Calculated properties

HoNiSb (F-43m); HSE06; electrical conductivity per relaxation time σ/τ of the undoped material at 300 K: 0.0012 ×10¹⁸ per Ω m s; electrical conductivity per relaxation time σ/τ of the undoped material at 600 K: 0.21 ×10¹⁸ per Ω m s; electrical conductivity per relaxation time σ/τ of the undoped material at 900 K: 1.5 ×10¹⁸ per Ω m s
RbCdMnCl5 (C2/c); r²SCAN+U+rVV10; energy above hull (E_hull): 52 meV atom⁻¹; D_calc: 3.16 g/cm3
TaZrSTe3 (P3m1); vdW-DF3-opt2; ΔE_f: -0.75 eV per atom
Sn3Pb3Se2Te4 (Cm, No. 8), V_Pb (q = 0) (site 1 of 3), 36-atom host supercell, chemical potentials taken from the elemental phases; PET-OMAD-S (machine-learned potential); formation enthalpy: 0.99 eV